Calculated properties

1. intermetallic ScTiCo4 [F-43m, #216]: PBEsol cell volume V (24 atoms) 293.7 Å³
2. CuV3O8 (copper vanadium oxide) [C2/m, #12]: r²SCAN+rVV10 volume of the unit cell 282.7 Å³, number of atoms in the cell 24, volume per atom 11.78 Å³
3. AlNbO4 [I-4m2]: PBEsol unit cell volume (Z = 2) 137.1 Å³
4. B2 LaMg: r2SCAN cell volume (2 atoms) 63.02 Å³
5. Tl2OsBr6 (thallium osmium bromide) [I4/m, #87]: r2SCAN volume of the conventional unit cell (18 atoms) 554.6 Å³
6. WHf2S6 (tungsten hafnium sulfide) [P-31m, #162]: PET-OMat-S (machine-learned potential) conventional cell volume 184.3 Å³, number of atoms in the cell 9
7. PtAgCu2 [R-3m]: PET-OMAD-S (machine-learned potential) cell volume V (hexagonal axes) 330.0 Å³, number of atoms in the cell 24, volume per atom 13.75 Å³
8. RbCl3 (rubidium chloride) [R-3m, #166]: LDA cell volume V (hexagonal axes, 12 atoms) 470.4 Å³
9. ordered Sn0.25Si0.5Ge0.25 [P3m1, #156]: PBE+SOC conventional cell volume (4 atoms) 100.4 Å³
10. Rb2N3I [P4/mbm, #127]: PBEsol unit cell volume 308.4 Å³, number of atoms in the cell 12
11. Ta2ZrMoP4 (tantalum zirconium molybdenum phosphide) [P3m1, #156]: PET-MAD-S 1.6 (machine-learned potential) volume of the unit cell (8 atoms) 128.2 Å³
12. LiCuAl2S4 [I-4]: r2SCAN volume of the unit cell 302.4 Å³, number of atoms in the cell 16